LaNiY (P2₁/m) | DFT-r2SCAN | colour CIELAB (L*) 78 | colour CIELAB (a*) 0.00 | colour CIELAB (b*) 3 | colour CIELAB (C*) 3
GeNSc₃ (P4/mbm) | DFT-r2SCAN | colour CIELAB (L*) 66 | colour CIELAB (a*) 0.00 | colour CIELAB (b*) -2 | colour CIELAB (C*) 2
ScPtZn2 (Pmmn) | DFT-r2SCAN | colour CIELAB (L*) 79 | colour CIELAB (a*) 0.00 | colour CIELAB (b*) 2 | colour CIELAB (C*) 2
Au₄IrZn₅ (P4/mmm) | DFT-r2SCAN | colour CIELAB (L*) 85 | colour CIELAB (a*) 6 | colour CIELAB (b*) 4 | colour CIELAB (C*) 7
Sr2RhPt3Sn4 (P-4m2) | DFT-r2SCAN | colour CIELAB (L*) 81 | colour CIELAB (a*) 1 | colour CIELAB (b*) 11 | colour CIELAB (C*) 11
InSn₃ (P6̄m2) | DFT-r2SCAN | colour CIELAB (L*) 95 | colour CIELAB (a*) 1 | colour CIELAB (b*) 0.00 | colour CIELAB (C*) 1
BiCa₃Pt₈ (R3m) | DFT-r2SCAN | colour CIELAB (L*) 79 | colour CIELAB (a*) 0.00 | colour CIELAB (b*) 1 | colour CIELAB (C*) 1
Ga₂IrY₂ (C2/m) | DFT-r2SCAN | colour CIELAB (L*) 74 | colour CIELAB (a*) 0.00 | colour CIELAB (b*) 3 | colour CIELAB (C*) 3
Cu2ZnGeTe4 (I-42m) | r2SCAN+rVV10 | colour CIELAB (L*) 64 | colour CIELAB (a*) -4 | colour CIELAB (b*) -4 | colour CIELAB (C*) 5
RuB (I41md) | DFT-r2SCAN | colour CIELAB (L*) 76 | colour CIELAB (a*) -3 | colour CIELAB (b*) -1 | colour CIELAB (C*) 3
HfNi₂Ta₃ (Fmm2) | DFT-r2SCAN | colour CIELAB (L*) 81 | colour CIELAB (a*) 0.00 | colour CIELAB (b*) 7 | colour CIELAB (C*) 7
MnRh5Al4 (P4/mmm) | DFT-r2SCAN | colour CIELAB (L*) 76 | colour CIELAB (a*) 2 | colour CIELAB (b*) 5 | colour CIELAB (C*) 5
AlB₄Hf₃ (Pmmm) | DFT-r2SCAN | colour CIELAB (L*) 75 | colour CIELAB (a*) 0.00 | colour CIELAB (b*) -2 | colour CIELAB (C*) 2
B₄CaZr (P6/mmm) | DFT-r2SCAN | colour CIELAB (L*) 69 | colour CIELAB (a*) -5 | colour CIELAB (b*) -3 | colour CIELAB (C*) 6
Sr3Pt2Sb4 (C2/m) | r2SCAN+rVV10 | colour CIELAB (L*) 70 | colour CIELAB (a*) 0.00 | colour CIELAB (b*) -5 | colour CIELAB (C*) 5
Al₆IrSr (P4/mmm) | DFT-r2SCAN | colour CIELAB (L*) 74 | colour CIELAB (a*) 2 | colour CIELAB (b*) -2 | colour CIELAB (C*) 3